Computed values

CH10Cl3MnNO2 (P21/c) / r2SCAN+U+rVV10 / highest spin moment in any atom-centred sphere 4.28 μB / energy of the lowest competing magnetic order relative to the lowest altermagnetic order -0.1 meV per magnetic atom
Ca2 K2 Np1 O6 (C2/m, monoclinic) / r2SCAN+U / valence band edge splitting ΔEv between spin channels 0.15 eV / conduction band edge splitting ΔEc between spin channels 0.12 eV
Pd1 Pt1 Zr4 (Cmmm, orthorhombic) / DFT-r2SCAN / mean Zr Bader volume 17.1 Å³ / mean Pd Bader volume 22.6 Å³ / mean Pt Bader volume 26.1 Å³
O6 Ti1 Y2 Zn1 (R3, rhombohedral) / r2SCAN + SOC / valence-band spin-splitting energy 6 meV / SOC-induced conduction-band spin splitting 2 meV
Ge1 Na2 Np1 O6 (P42/m, tetragonal) / r2SCAN+U / 6d orbital population per Np atom (occupied states) 1.7 / DOS-weighted average of E − E_VBM over occupied Np 6d states -3.31 eV / 5f orbital population per Np atom (occupied states) 3.6 / DOS-weighted average of E − E_VBM over occupied Np 5f states -1.35 eV / 4s orbital population per Ge atom (occupied states) 0.6 / DOS-weighted average of E − E_VBM over occupied Ge 4s states -6.51 eV
Br6 In2 K1 Lu1 (R3, rhombohedral) / DFT-r2SCAN (remark: doubtful: two programs disagree under PBEsol) / unit-cell edge length c 19.66 angstrom
Al3 Hf1 Ni1 Rh2 Zr2(011) (Amm2, orthorhombic), top layer Rh, then Zr / DFT-r2SCAN / work function 3.91 eV
tetragonal CoPt(101)/tetragonal NbBO4(110) junction / r2SCAN+rVV10 (remark: this method failed a lab check: work of separation) / work of separation per unit area 1.40 J m⁻²
C14H11N3S (C2) / r2SCAN+rVV10 / electric field gradient Vzz at S -20.7 ×10²¹ V/m² / EFG asymmetry parameter η at the S site 0.91 / magnitude of the S quadrupole coupling constant 34.8 MHz / max. NQR freq. (S) 19.7 MHz
Cu3 Ga1 Pt4 (I4/mmm, tetragonal) / DFT-r2SCAN / Pt 5d partial density of states at the Fermi level per eV per Pt atom 0.34 / Cu 3d partial density of states at the Fermi level per eV per Cu atom 0.22 / Ga 4s partial density of states at the Fermi level per eV per Ga atom 0.066 / Ga 4p partial density of states at the Fermi level per eV per Ga atom 0.24
ordered Ta0.25Nb0.75Ir (Pmma, orthorhombic) / DFT-r2SCAN / plasma energy ħω_p 5.15 eV / r.m.s. Fermi speed 4.40 ×10⁵ m/s / ρλ 8.90 ×10⁻¹⁶ Ω m² / lowest Drude plasma frequency 4.48 eV / highest plasma frequency ωp in any direction 5.95 eV / figure of merit ρλ along the optimal transport axis 7.05 ×10⁻¹⁶ Ω m²
Cr(110) on AlF3(11−20) (rhombohedral trifluoride structure) / r2SCAN+rVV10 (remark: this method failed a lab check: a work of adhesion's change between two substrates) / interface separation energy 0.83 J m⁻² / effective work of adhesion min(W_sep, 2γ_metal) 0.83 J m⁻² / equilibrium contact angle 137 °
Ge2 La1 Rh1 Si1 (I4mm, tetragonal) / DFT-r2SCAN / shortest Rh–Si distance 2.32 angstrom / shortest Rh–Ge distance 2.46 angstrom / shortest La–Si distance 3.22 angstrom
Bi1 In2 Sr5 (I4/mcm, tetragonal) / DFT-r2SCAN / net spin moment μS from a spin-orbit calculation 2.14 μB per formula unit
Ba1 Be1 Ca1 Sb2 (Cmc21, orthorhombic) / HISS / volume per atom 29.9 Å^3/atom
YGe0.5Co0.5 (Cmcm, orthorhombic), random solid solution / DFT-r2SCAN / average Ge–Ge nearest-neighbor distance 2.59 angstrom / average Ge–Co nearest-neighbor distance 2.53 angstrom / average Co–Co nearest-neighbor distance 2.25 angstrom